DFT results

Ti$_{2}$Ga (space group P6$_{3}$/mmc) by vdW-DF2 → cell volume V 102.0 Å³, number of formula units Z 2, volume per atom 17.00 Å³
Sn$_{2}$TiS$_{2}$Se$_{4}$ (space group P$\bar{3}$m1) by r2SCAN+D3(BJ) → cell volume V 215.5 Å³, number of atoms in the cell 9
Ba2Sr3Ca5 (space group C2/c) by DFT (r2SCAN) → cell volume V (40 atoms) 2087 Å³
tokyoite (Ba$_{2}$MnV$_{2}$O$_{8}$(OH)) by r2SCAN+U → cell volume V 410.7 Å³, number of atoms in the cell 30
Mn$_{2}$CoPdNi$_{4}$ (space group Pmmm) by DFT (PBEsol) → cell volume V 90.40 Å³, number of atoms in the cell 8, volume per atom 11.30 Å³
Cs$_{2}$NiSb$_{2}$ (space group Ibam) by DFT (r2SCAN) → cell volume V (Z = 4) 824.8 Å³
In$_{2}$GaAl$_{2}$P$_{5}$ (space group R3m) by SevenNet-0 (machine-learned potential) → cell volume V (hexagonal axes) 688.6 Å³, number of formula units Z 3
AgAlTe$_{2}$ (space group P4$_{2}$/m) by hybrid DFT (HSE06) → cell volume V (Z = 2) 311.3 Å³, volume per atom 38.92 Å³
La$_{2}$Ru$_{4}$Si$_{3}$GeN$_{2}$ (space group Amm2) by BEEF-vdW → cell volume V 400.9 Å³, number of formula units Z 2, volume per atom 16.71 Å³
CuClBr (space group Cm) by PBE+D3(BJ) → cell volume V 137.1 Å³, number of formula units Z 2
K$_{2}$NiFeO$_{4}$ (space group I$\bar{4}$) by r2SCAN+U → cell volume V 245.0 Å³, number of atoms in the cell 16, volume per atom 15.31 Å³
Lu$_{2}$TiO$_{5}$ (space group C2/m) by DFT (r2SCAN) → cell volume V 393.0 Å³, number of formula units Z 4, volume per atom 12.28 Å³
Sr$_{3}$AlN$_{3}$ (space group P6$_{3}$/m) by PET-OMat-S (machine-learned potential) → cell volume V 273.9 Å³, number of atoms in the cell 14
TiIrRhGa (space group F$\bar{4}$3m) by DFT (r2SCAN) → cell volume V 227.7 Å³, number of formula units Z 4
La3ThH8 (space group Pm-3m) by DFT (r2SCAN) → cell volume V (Z = 1) 176.8 Å³
SnSi3O8 (space group C2) by rigid-ion Morse (force field) → cell volume V 354.5 Å³, number of formula units Z 2
Ag2HgSiSeTe3 (space group Cm) by HSEsol+SOC → cell volume V 462.2 Å³, number of formula units Z 2
SnZnO2 (space group P4mm) by SevenNet-0+D3(BJ) (machine-learned potential) (remark: doubtful: it relaxed to a cell whose proportions differ from the given one's by over 8%) → cell volume V 60.58 Å³, number of formula units Z 1
TiTe (space group Pnma) by DFT (PBEsol) → cell volume V (Z = 4) 164.8 Å³, volume per atom 20.60 Å³
tetragonal ZrOS by DFT (r2SCAN) → cell volume V 82.68 Å³, number of formula units Z 2
LiNbO3-type MgTiO3 (space group R3c) by DFT (PBEsol) → cell volume V (hexagonal axes) 304.7 Å³, number of atoms in the cell 30, volume per atom 10.16 Å³
YMg$_{14}$Nb (space group Amm2) by DFT (r2SCAN) → cell volume V 734.7 Å³, number of formula units Z 2, volume per atom 22.96 Å³
Zr$_{3}$Zn$_{2}$Sn (space group P4/mmm) by DFT (PBEsol) → cell volume V (Z = 1) 114.2 Å³
Au3NbTe4 (space group P-43m) by r2SCAN+rVV10 → cell volume V 239.0 Å³, number of atoms in the cell 8
LaNbP$_{2}$ (space group R$\bar{3}$m) by PET-MAD-S 1.6 (machine-learned potential) → cell volume V (hexagonal axes, 12 atoms) 249.1 Å³
La6P2Se3S (space group C2) by hybrid DFT (HSE06) → cell volume V 657.7 Å³, number of formula units Z 2
TiSi2C3 (space group Pmm2) by PET-OMAD-S (machine-learned potential) → cell volume V (12 atoms) 134.7 Å³
anatase HfO$_{2}$ by PET-OMat-S+D3(BJ) (machine-learned potential) → cell volume V 167.7 Å³, number of formula units Z 4
TbLuCF$_{2}$ (space group P3m1) by DFT (PBEsol) → cell volume V (5 atoms) 70.20 Å³
Y$_{3}$RhGa$_{3}$ (space group C2/m) by DFT (r2SCAN) → cell volume V 614.0 Å³, number of atoms in the cell 28
Y$_{3}$RhIn$_{3}$Ge$_{2}$ (space group P$\bar{6}$2m) by DFT (PBEsol) → cell volume V (Z = 1) 191.5 Å³, volume per atom 21.28 Å³
AuPd$_{2}$ (space group P$\bar{3}$m1) by PET-OMat-S (machine-learned potential) → cell volume V 48.53 Å³, number of atoms in the cell 3